crystal, space group, theory, remark, "energy of mixing ΔE_mix (reference states: LaAg3Al2 and LaPt3Al2, both in space group P6/mmm) [meV atom⁻¹]"
orthorhombic LaAgPt2Al2, "Cccm, #66", rSCAN, doubtful: it includes the strain energy of another functional's geometry, 23.53